| Formula | Space group | System | Theory | Remark | Result |
|---|---|---|---|---|---|
| ordered CuInTe1.5S0.5 | #5 | - | r²SCAN+rVV10 shifted to the HSE06 gap | - | RI at 589 nm (vibration direction 45° from a) 3.76; refractive index for 589 nm light polarised parallel to the b-axis 3.88; refractive index at 589 nm at 19° to the c axis 3.93 |
| Ni2GeS3 | #9 | - | r2SCAN | - | Ni 3d orbital occupancy per atom 8.8; centre of gravity of the occupied Ni 3d states with respect to the Fermi energy -1.83 eV; Ge 4s orbital occupancy per atom 1.4; centre of gravity of the occupied Ge 4s states with respect to the Fermi energy -9.79 eV; Ge 4p orbital occupancy per atom 2.2; S 3p orbital occupancy per atom 4.6 |
| P4/nmm HfSiS(001) on Fm-3m LiCl(100), fit 2 | - | - | r²SCAN+rVV10 | this method failed a lab check: work of separation | work of separation (WoS) 0.230 J/m^2 |
| AgSiBO4 | #82 | - | r2SCAN | - | one-dimensional rms displacement of Ag atoms at 0 K 0.042 Å; one-dimensional rms displacement of Si atoms at 0 K 0.039 Å; one-dimensional rms displacement of B atoms at 0 K 0.051 Å; one-dimensional rms displacement of O atoms at 0 K 0.055 Å |
| GaIrNiNb | #119 | - | r2SCAN | - | average interband dielectric loss factor ε″ over the 800–2500 nm band 29 |
| BiLa4AsTe2 | #10 | - | r²SCAN+rVV10 | - | size of the As NMR quadrupolar coupling CQ 6.74 MHz; highest As NQR frequency 3.46 MHz |
| Ni4Sr3As4 | #71 | - | r2SCAN | - | N(EF) 0.61 per eV per atom |
| monazite-type strontium selenate | - | Va_{O}, site 4e at 0.41 0.22 0.12 | r²SCAN with HSE06 band edges | further charges may be stable | E_ZPL (electron capture, initial charge +1) 4.40 eV; reorganisation energy λ for electron capture by a centre of charge +1 1.23 eV; mean phonon energy ħω for electron capture at q = +1 57 meV; lower limit of the Huang-Rhys parameter for electron capture at q = +1 21.5; classical nonradiative multiphonon (NMP) barrier for electron capture in charge state +1 2.04 eV; luminescence peak if a centre of charge +1 captures an electron radiatively 3.17 eV |